Computed values

Q: What does r2SCAN+U+rVV10 give for K2MnBr6 (P2_1/c)?
A: The size of the Mn NMR quadrupolar coupling CQ is 1.84 MHz and the highest ν_NQR(Mn) is 0.550 MHz.

Task: estimate the a learned potential, on slabs that it relaxed and DFT didn't result for G-phase Hf6Co16Si7.
Answer: area-weighted surface energy of the Wulff shape (MLIP-relaxed slabs, no DFT relaxation) 2.788 J m⁻², surface area share of the dominant form in the equilibrium morphology (slabs relaxed by ML potential, not DFT) 39 %, flatness of the equilibrium crystal shape from slabs relaxed with a machine-learning potential rather than DFT 1, elongation of the Wulff construction from slabs optimized with a machine learning interatomic potential but not with DFT 1 and ECS sphericity from MLFF-relaxed slabs without DFT relaxation 0.98

Task: estimate the DFT (r2SCAN) result for As on In's site in amorphous InGaZnO4 (mean over sites) (remark: the same calculation in HSE06 failed its lab check; a learned potential made the glass).
Answer: (+2/+1) double donor level above the valence band 1.52 eV, (+1/0) donor level above the valence band 0.56 eV and (+2/0) transition level above the valence band 1.04 eV

Task: estimate the r2SCAN+rVV10 result for Tl4PuCl7 (C2/m).
Answer: b-axis electron effective mass 6.1 m_e